Calculated properties

We ran DFT (r2SCAN) on Y2Ru2Si2C (C2/m) and found that its permittivity at 633 nm (ε1) is 6.5 and its permittivity at 633 nm (ε2) is 15.
When the (11-20) surface of HfTiPd4Al2 (P-6m2) (6.3 Å film) is calculated with hybrid DFT (HSE06), the work function is 4.39 eV.
When 2H-AuAlO$_2$ (P6$_3$/mmc) is calculated with HISS (remark: without LO-TO splitting), the highest zone-center phonon is 847 cm-1.
We ran HSE06+BSE on Cs2P2SO5 (Imm2) (-2% biaxial strain in the (001) plane) and found that its binding energy of the lowest direct exciton is 2.419 eV and its refractive index at 589 nm with excitons is 1.700.
When 1T-NbS2 (P-3m1) is calculated with r2SCAN+rVV10, the unscreened plasma energy of free electrons is 4.46 eV, the least unscreened plasma energy over polarisations is 2.02 eV, the lowest plasmon is 21.42 eV, the plasmonic quality −ε1/ε2 at 633 nm is 0.11 and the sunlight absorbed by an opaque piece is 57 %.
When NiMn$_2$O$_6$ (C2/m) is calculated with r2SCAN+U+rVV10, the magnetic moment is 0.67 μB/atom.
When ZnMn$_3$(P$_2$O$_7$)$_2$ (P2$_1$/c) is calculated with r2SCAN+U, the elastic constant (C11) is 90.4 GPa, the elastic constant (C12) is 64.0 GPa, the elastic constant (C13) is 71.2 GPa, the elastic constant (C22) is 177 GPa, the elastic constant (C23) is 89.7 GPa and the elastic constant (C33) is 196 GPa.
We ran DFT (r2SCAN) on TiRuP (P-62m) and found that its rms displacement along one axis at 0 K (Ti) is 0.044 Å, its rms displacement along one axis at 0 K (Ru) is 0.035 Å and its rms displacement along one axis at 0 K (P) is 0.044 Å.